When Fm-3m NiO(100) on P4/nmm AcOBr(001) is calculated with r2SCAN+rVV10 with HSE06 band edges, the valence offset (film less substrate) is 1.99 eV and the conduction offset (film less substrate) is 1.44 eV. We ran r2SCAN+rVV10 on Ag2BiCl6 [P42/mnm] and found that its sizes of spin moments (with spin-orbit coupling, Ag) is 0.22 μB and its net spin moment (with spin-orbit coupling) is 0.98 μB per formula unit. We ran r2SCAN on YSc3 [P63/mmc] (remark: metallic, and in good metals electrons carry most of the heat) and found that its electronic thermal conductivity by Wiedemann Franz at 300 K (PBEsol) is 12 W/(m K), its bulk over shear modulus is 1.58, its longitudinal sound speed is 5.26 km/s, its transverse sound speed is 3.09 km/s, its mean sound speed is 3.42 km/s, its Debye temperature is 339 K and its minimum lattice thermal conductivity is 0.71 W/(m K). We ran r2SCAN+rVV10 on Li4CrO5 [C2/c] and found that its magnetic moment is 0.00 μB per atom. We ran mBEEF on GaAl2P2Sb [Imm2] and found that its electron effective mass is 0.21 electron masses. When Na2ZnH4 [Pnma] is calculated with r2SCAN, the r2SCAN gap without the coupling is 4.06 eV. When K2Bi2US6 [C2/m] is calculated with r2SCAN+rVV10, the largest spin moment within a sphere is 1.91 μB. We ran r2SCAN on ordered SrZr0.5Ti0.5N2 [P4/nmm] and found that its density is 4.89 g/cm³, its energy above competing phases is 7 meV/atom and its cohesive energy is 5.72 eV/atom. We ran r2SCAN on Hf2Ir5Pt [Pbam] and found that its resistivity times mean free path along worst axis is 15.7 ×10⁻¹⁶ Ω m². We ran r2SCAN+U on RbPbMoF6 [Imma] and found that its field gradient Vzz (Rb) is -2.29 ×10²¹ V/m², its field gradient's asymmetry (Rb) is 0.98, its quadrupole coupling size (Rb) is 7.38 MHz, its highest NQR line (Rb) is 4.24 MHz, its field gradient Vzz (Pb) is -21.4 ×10²¹ V/m² and its field gradient's asymmetry (Pb) is 0.76. We ran r2SCAN+U on Mg30CrVO32 [P4/mmm] and found that its electron density of states mass is 7.5 m_e, its effective density of conduction states at 300 K is 5.1e+20 per cm³, its distance to the next conduction band of its spin is 0.21 eV, its distance to the conduction bottom of the other spin is 0.21 eV, its hole mass is 35 m_e and its hole density of states mass is 8.2 m_e. We ran HSE06+D3 on a 2D sheet of HfZr2S6 [P-31m] (2-layer) and found that its cleavage energy is 0.25 J/m². When Y3Ir2 [R-3] is calculated with r2SCAN, the interband ε2 (0.5 eV) is 64, the interband ε2 (0.75 eV) is 47, the interband ε2 (1 eV) is 36, the interband ε2 (1.25 eV) is 26, the interband ε2 (1.5 eV) is 24 and the interband ε2 (2 eV) is 24. We ran r2SCAN on Ba2AuAl4Si3 [P-4m2] and found that its states at Fermi level with spin-orbit coupling is 0.25 per eV per atom. We ran r2SCAN on NbPd4Pt4 [I4/mmm] and found that its resistivity times mean free path along worst axis is 10.4 ×10⁻¹⁶ Ω m². When Ba2Ca2Sb2F [I4/mmm] is calculated with r2SCAN+rVV10, the volume is 30.6 Å³ per atom.